Computed values

## nickel indium sulfide (NiIn2S4) (Imma)
r2SCAN meta-GGA results
elastic modulus c11: 127 GPa
elastic modulus c12: 40.0 GPa
elastic modulus c13: 66.8 GPa
elastic modulus c22: 144 GPa
elastic modulus c23: 71.7 GPa
elastic modulus c33: 109 GPa

## Pb3 Sr5 (I4/mcm)
r2SCAN meta-GGA results
reflectance at 450 nm: 53 %
reflectance at 550 nm: 55 %
reflectance at 633 nm: 54 %
reflectance at 650 nm: 53 %

## K3 Na2 P3 Sn1 (Cmce), point defect V_{Na}, 8d site (0.08, 0, 0)
r2SCAN+rVV10 with HSE06 band edges results
remark: further charges may be stable
no. of unpaired electrons for defect charge 0: 1
no. of unpaired electrons for defect charge -1: 0.00

## Sm(OH)3 (P63/m)
r2SCAN+rVV10 results
ΔH_f: -2.14 eV atom⁻¹
expt.: formation enthalpy -1292 kJ/mol (298.15 K)

## Al1 Co2 Cu4 (R3m)
PET-OMat-S (machine-learned potential) results
C44: 51.50 GPa
ν_VRH: 0.323
longitudinal sound speed in the polycrystalline material: 5.237 km/s
shear sound speed (polycrystalline): 2.676 km/s
Θ_D (elastic): 390.7 K

## tetragonal K2PdCl4(100) covered by trigonal BaMg2Bi2(0001)
r2SCAN+rVV10 with HSE06 band edges results
VBO (BaMg2Bi2 relative to K2PdCl4): 2.75 eV
CBO (BaMg2Bi2 relative to K2PdCl4): 0.268 eV

## amorphous Si0.8Sr0.2O1.8 on top of GaN
r2SCAN meta-GGA results
remark: a learned potential made the glass
insulator density: 2.600 g/cm3
insulator's high-frequency relative permittivity ε_∞: 2.250

## Cl6 I1 Nb3 S1 (P3m1)
HSE06 hybrid DFT results
calculated bandgap: 1.68 eV

## Ca7 Ir1 N6 (Ibam)
r2SCAN meta-GGA results
magnitude of the Ir spin magnetic moment with spin-orbit coupling: 0.76 μB

## Ca1 La1 Mn1 Nb1 O6 (Pc)
r2SCAN+U results
distance to the convex hull: 50 meV per atom
volumetric mass density: 5.09 g/cm3

## C3 Ge1 Si2 (P3m1)
r2SCAN+rVV10 results
ΔH_f: 0.57 eV atom⁻¹

## Co1 Cu2 Mo1 (P4/mmm)
EAM (force field) results
remark: without LO-TO splitting
ω_max(Γ): 294 cm-1